Computed values

Calculations on MgSe$_{3}$Zn$_{2}$ [I$\bar{4}$m2, No. 119] with PET-OMat-S (machine-learned potential) yield a volume of the conventional unit cell (Z = 2) of 296.5 Å³.
With DFT (PBEsol), we obtain for CdPt$_{2}$Sc [P4/mmm, No. 123] a volume of the conventional unit cell of 67.04 Å³, a number of formula units Z of 1 and a volume per atom of 16.76 Å³.